orthorhombic perovskite CaKCl3
functional: r2SCAN+rVV10
volume of the conventional unit cell: 557.4 Å³
number of formula units Z: 4

Fe2O3 [P2_1/c]
functional: r2SCAN+U
volume of the conventional unit cell: 617.4 Å³
number of atoms in the cell: 60
volume per atom: 10.29 Å³

MoAu2PtO6 [Cmc2_1]
functional: DFT-r2SCAN
volume of the conventional unit cell: 1041 Å³
number of formula units Z: 8
volume per atom: 13.01 Å³

La4CoPdN4 [Cmmm]
functional: DFT-PBEsol
volume of the conventional unit cell (20 atoms): 340.8 Å³
volume per atom: 17.04 Å³

Pt6MoNb [P4/mmm]
functional: PET-OMat-S (machine-learned potential)
volume of the conventional unit cell (Z = 1): 126.6 Å³
volume per atom: 15.82 Å³

CuGdSi [P6_3/mmc]
functional: DFT-r2SCAN
volume of the conventional unit cell (Z = 2): 114.4 Å³

K6Ni5Mn6O23 [P1]
functional: r2SCAN+U
volume of the conventional unit cell: 507.2 Å³
number of formula units Z: 1
volume per atom: 12.68 Å³

V6Ta7 [R-3m]
functional: PET-MAD-S 1.6 (machine-learned potential)
volume of the conventional unit cell (hexagonal axes): 625.9 Å³
number of formula units Z: 3